With r2SCAN+rVV10 and r2SCAN, we obtain for β-CsBiS2 (space group P21/c) a mean longitudinal polar phonon of 22 meV.
With r2SCAN, we obtain for SrCu2Ge (space group P63/mmc) a bulk modulus of 64 GPa.
With r2SCAN+rVV10, we obtain for BaSrCa2Te4 (space group P2/m) an electron density of states mass of 0.67 m_e, an effective density of conduction states at 300 K of 1.4e+19 per cm³, a distance to the next conduction band of 0.04 eV, a hole mass of 0.62 m_e, a hole density of states mass of 0.70 m_e and an effective density of valence states at 300 K of 1.5e+19 per cm³.
Calculations on LaNi2P2 (space group I4/mmm) with r2SCAN yield a shear modulus of 49.9 GPa, a Young's modulus of 129 GPa, a Poisson ratio of 0.29, a density of 6.59 g/cm³, a hydrostatic bulk modulus of 89.3 GPa and a universal anisotropy index of 3.2.
With r2SCAN, we obtain for Zr3Ag5 (space group P4/mmm) a resistivity times mean free path along worst axis of 24.8 ×10⁻¹⁶ Ω m².
Calculations on NaPbCuS2 (space group P2/c) with r2SCAN shifted to the HSE06 gap yield a refractive index at 589 nm (at 27° from c) of 2.63, a refractive index at 589 nm (along b) of 2.64 and a refractive index at 589 nm (at 14° from a) of 2.76.
With r2SCAN, we obtain for Pt3Se4 (space group Fd-3m) a reflectance (450 nm) of 47 %, a reflectance (550 nm) of 56 %, a reflectance (633 nm) of 54 % and a reflectance (650 nm) of 56 %.
With r2SCAN, we obtain for SrPtO3 (space group Cmcm) a bulk over shear modulus of 2.11, a longitudinal sound speed of 5.48 km/s, a transverse sound speed of 2.96 km/s, a mean sound speed of 3.30 km/s, a Debye temperature of 424 K and a minimum lattice thermal conductivity of 1.2 W/(m K).
Calculations on Ag2CuPSe4 (space group I-4) with r2SCAN yield a mean electronic permittivity of 10.21.
Calculations on the (100) surface of LaVO3 (space group Pnma) (8.2 Å film) with HSE06 (remark: not the ground state) yield a net magnetic moment of 0.40 μB/atom.
Calculations on La2Ni3PdSi4 (space group P-4m2) with r2SCAN yield an electrons per atom (filled shells, La 5d) of 2.4, a band centre from the Fermi level (filled shells, La 5d) of -2.84 eV, an electrons per atom (filled shells, La 4f) of 0.2, a band centre from the Fermi level (filled shells, La 4f) of -2.05 eV, an electrons per atom (filled shells, Ni 3d) of 8.8 and a band centre from the Fermi level (filled shells, Ni 3d) of -2.15 eV.
With r2SCAN+rVV10, we obtain for CsInUTe3 (space group P21/m) a theoretical band gap with spin-orbit coupling of 0.00 eV.